Task: estimate the r²SCAN result for Y4GeAs2S (P2/m).
Answer: formation energy relative to the convex hull 14 meV per atom, cohesive energy 5.39 eV per atom, N(EF) 0.12 per eV per atom, band-structure Sommerfeld coefficient γ_band 2.16 mJ/(mol K²) and density ρ 5.25 g/cm³

Q: What does r²SCAN give for intermetallic SrNi3 (R-3m, rhombohedral)?
A: The formation energy relative to the convex hull is 27 meV per atom, the cohesive energy is 3.94 eV per atom, the N(EF) is 0.91 per eV per atom, the band-structure Sommerfeld coefficient γ_band is 8.60 mJ/(mol K²) and the density ρ is 6.07 g/cm³.